{"compound": "55In2O3-45ZnO glass (mol%)", "method": "r²SCAN+rVV10", "remark": "a learned potential made the glass", "density ρ [g/cm3]": 6.62}
{"compound": "amorphous Zr87Sc13 oxynitride with 49% N", "method": "r²SCAN+rVV10", "remark": "a learned potential made the glass", "density ρ [g/cm3]": 5.29}
{"compound": "Zr5Al3C2", "space_group": "Cmcm", "method": "r2SCAN", "density ρ [g/cm3]": 5.39, "E_hull (compound itself excluded from the hull) [meV per atom]": 42, "atomization energy per atom [eV/atom]": 6.14, "DOS(EF) [per eV per atom]": 0.36}
{"compound": "Ba2Pb3O8", "space_group": "C2/m", "method": "r2SCAN", "density ρ [g/cm3]": 7.37, "E_hull (compound itself excluded from the hull) [meV per atom]": 2, "atomization energy per atom [eV/atom]": 4.40}
{"compound": "MgZnBe4N4", "space_group": "C2/m", "method": "r2SCAN", "density ρ [g/cm3]": 3.96, "atomization energy per atom [eV/atom]": 4.73}
{"compound": "TiNb5C4", "space_group": "R-3m", "method": "r2SCAN", "density ρ [g/cm3]": 7.29, "E_hull (compound itself excluded from the hull) [meV per atom]": 1, "atomization energy per atom [eV/atom]": 7.43, "DOS(EF) [per eV per atom]": 0.35}
{"compound": "47.1Al2O3-21Ta2O5-31.9SrO glass (mol%)", "method": "r²SCAN+rVV10", "remark": "a learned potential made the glass", "density ρ [g/cm3]": 4.932, "Young's modulus of elasticity [GPa]": 102.126, "avg. CN of cations": 5.293, "mean bond length [Å]": 2.052, "ΔEf [eV/atom]": -3.208}
{"compound": "Ba8Mn4O13", "space_group": "C2", "method": "r²SCAN+U", "density ρ [g/cm3]": 5.85}
{"compound": "In3AlN2AsP", "space_group": "P1", "method": "r2SCAN", "density ρ [g/cm3]": 4.891, "average nearest-neighbour interatomic distance [Å]": 2.161, "lattice constant a [Å]": 7.291, "b-axis lattice constant [Å]": 7.293, "c [Å]": 8.278, "avg. distance from As to its 4 NNs [Å]": 2.580}
{"compound": "La2YRhO6", "space_group": "Pmn2_1", "method": "r2SCAN", "density ρ [g/cm3]": 6.80, "E_hull (compound itself excluded from the hull) [meV per atom]": 34, "atomization energy per atom [eV/atom]": 6.50}
{"compound": "66.7Al2O3-25MgO-8.3SiO2 glass (mol%)", "method": "r²SCAN+rVV10", "remark": "a learned potential made the glass", "density ρ [g/cm3]": 3.07}
{"compound": "AlGa7N8", "space_group": "P3m1", "method": "r2SCAN", "density ρ [g/cm3]": 5.785, "average nearest-neighbour interatomic distance [Å]": 1.926, "lattice constant a [Å]": 6.346, "c [Å]": 5.161, "avg. distance from Al to its 4 NNs [Å]": 1.896, "avg. distance from Ga to its 4 NNs [Å]": 1.947}
{"compound": "CuGa2O4", "space_group": "I41/amd", "method": "r²SCAN+U", "density ρ [g/cm3]": 6.20, "E_hull (compound itself excluded from the hull) [meV per atom]": 51, "measured": "CuGa2O4 (spinel, Fd-3m): density 6.17 g/cm³ (X-ray density)"}
{"compound": "Na2HgGeO4", "space_group": "Pmn2_1", "method": "r2SCAN", "density ρ [g/cm3]": 5.40, "E_hull (compound itself excluded from the hull) [meV per atom]": 35, "atomization energy per atom [eV/atom]": 3.76}
{"compound": "ZnGeBr6", "space_group": "C2/c", "method": "r2SCAN", "density ρ [g/cm3]": 3.46, "E_hull (compound itself excluded from the hull) [meV per atom]": 15, "atomization energy per atom [eV/atom]": 2.48}
{"compound": "NaBaP3O9", "space_group": "P-1", "method": "r²SCAN+rVV10", "density ρ [g/cm3]": 3.44, "E_hull (compound itself excluded from the hull) [meV per atom]": 10, "atomization energy per atom [eV/atom]": 5.49}
{"compound": "AuSb2P", "space_group": "Pmm2", "method": "r2SCAN", "density ρ [g/cm3]": 8.49}
{"compound": "CdGeTeO6", "space_group": "P312", "method": "r2SCAN", "density ρ [g/cm3]": 6.30, "E_hull (compound itself excluded from the hull) [meV per atom]": -41, "atomization energy per atom [eV/atom]": 4.14}
{"compound": "MnPdSi", "space_group": "Pnma", "method": "r2SCAN", "density ρ [g/cm3]": 7.42}